DFT results

Task: estimate the PBEsol result for ScAg2Al (Fm-3m).
Answer: ρ(300 K) for 8 nm × 8 nm wire 28.8 μΩ·cm

Task: estimate the PBEsol result for N1 P1 Zr2 (P6<sub>3</sub>/mmc).
Answer: ρ(300 K) for 8 nm × 8 nm wire 46.2 μΩ·cm

Task: estimate the PBEsol result for YAlSi (P-6m2).
Answer: ρ(300 K) for 8 nm × 8 nm wire 83.6 μΩ·cm

Q: What does PBEsol give for Ca1 Mg1 Pd2 (P4/mmm)?
A: The ρ(300 K) for 8 nm × 8 nm wire is 13.5 μΩ·cm.

Q: What does PBEsol give for PdPtCd2 (P4/mmm)?
A: The ρ(300 K) for 8 nm × 8 nm wire is 14.2 μΩ·cm.

Task: estimate the PBEsol result for Al2 I1 Y2 (P6<sub>3</sub>/mmc).
Answer: ρ(300 K) for 8 nm × 8 nm wire 36.4 μΩ·cm

Task: estimate the PBEsol result for Ag3 Li1 (I4/mmm).
Answer: ρ(300 K) for 8 nm × 8 nm wire 13.1 μΩ·cm

Task: estimate the PBEsol result for Ca2 H6 Ir1 (Fm-3m).
Answer: ρ(300 K) for 8 nm × 8 nm wire 48.1 μΩ·cm